DFT results

Crystal, Symmetry, System, Functional, Remark, Result
hafnium diphosphide, "P6/mmm, No. 191", -, HSE06 hybrid DFT, -, density of states within about 0.2 eV of the Fermi energy 0.509 states/eV per atom; average electron speed at the Fermi level 8.898 10⁵ m/s
intermetallic V4Mo3, "R-3m, No. 166", -, r2SCAN meta-GGA, -, density of states within about 0.2 eV of the Fermi energy 0.867 states/eV per atom
Ti3S3Se2Te, R3, -, MN15-L, -, density of states within about 0.2 eV of the Fermi energy 0.203 states/eV per atom
LaNiAgSi2 (lanthanum nickel silver silicide), "P4/nmm, No. 129", "(100)-oriented surface, 6.3 Å film", r²SCAN+rVV10, doubtful, density of states within about 0.2 eV of the Fermi energy 0.668 states/eV per atom
Sb2B3N5, "I-4m2, No. 119", on the lattice of Al2B3N5, AM05, -, density of states within about 0.2 eV of the Fermi energy 0.095 states/eV per atom
intermetallic TaPd2, "Immm, No. 71", -1.5% biaxial strain in the (100) plane, vdW-DF-cx, -, density of states within about 0.2 eV of the Fermi energy 0.576 states/eV per atom; average electron speed at the Fermi level 5.055 10⁵ m/s; energy relative to the unstrained structure 7.553 meV atom⁻¹; mean in-plane normal stress in the tension-positive convention -5.045 GPa
Al2C (aluminum carbide), "P-3m1, No. 164", "(11-20)-oriented surface, 6.2 Å film", DFT (PBEsol), -, density of states within about 0.2 eV of the Fermi energy 0.216 states/eV per atom
intermetallic Co5Al, "P-62m, No. 189", -, DFT (PBEsol), -, density of states within about 0.2 eV of the Fermi energy 1.277 states/eV per atom; spin polarization near E_F -63.32 %; Voigt–Reuss–Hill shear modulus 82.77 GPa; Young's modulus E in the Hill approximation 219.8 GPa; C11 333.1 GPa; C12 189.6 GPa
EuCo4As3 (europium cobalt arsenide), "P4/mmm, No. 123", -, PBEsol+SOC, -, density of states within about 0.2 eV of the Fermi energy 0.752 states/eV per atom; highest spin magnetic moment among all atomic sites 6.466 μ_B; largest absolute orbital contribution to an atom's magnetic moment 0.315 μ_B
ordered Sn0.25Si0.75, "P-6m2, No. 187", -, DFT-LDA, -, density of states within about 0.2 eV of the Fermi energy 0.107 states/eV per atom
intermetallic TiNb2Mn3, "P4/mmm, No. 123", -, rVV10+SOC, -, density of states within about 0.2 eV of the Fermi energy 0.726 states/eV per atom; highest spin magnetic moment among all atomic sites 0.146 μ_B; largest absolute orbital contribution to an atom's magnetic moment 0.004 μ_B
GaAlNAs, "P3m1, No. 156", at 9 GPa, LDA+SOC, -, density of states within about 0.2 eV of the Fermi energy 0.143 states/eV per atom
dimanganese nitride, "P6_3/mmc, No. 194", +2.4% biaxial strain in the (0001) plane, DFT-LDA, -, density of states within about 0.2 eV of the Fermi energy 0.790 states/eV per atom
Ti4AuInN2, P-6m2, -, MGGAC, -, density of states within about 0.2 eV of the Fermi energy 0.514 states/eV per atom
intermetallic Au2In, "Fd-3m, No. 227", -, TPSS, -, density of states within about 0.2 eV of the Fermi energy 0.432 states/eV per atom
NbV2CN2, "Amm2, No. 38", on the lattice of NbMo2CN2, optB86b-vdW, -, density of states within about 0.2 eV of the Fermi energy 0.656 states/eV per atom